Calculated properties

Crystal; Space group; Theory; Result
SbSnV; Fmmm, No. 69; DFT-r2SCAN; "elastic constant (C44) 80.0 GPa; elastic constant (C55) 55.4 GPa; elastic constant (C66) 54.9 GPa"
Au₂CuLa; I4/mmm, No. 139; DFT (LDA); volume 20.2 Å³/atom
In₄S₃Si; P2/c, No. 13; r²SCAN+D4; "density of states within about 0.4 eV of the Fermi level 0.229 states/eV per atom; energy relative to the I4/mmm order 9.378 meV/atom"
Ge₄LuZr; Amm2, No. 38; DFT-r2SCAN; "interband ε2 (0.5 eV) 58; interband ε2 (0.75 eV) 36; interband ε2 (1 eV) 35; interband ε2 (1.25 eV) 35; interband ε2 (1.5 eV) 31; interband ε2 (2 eV) 21"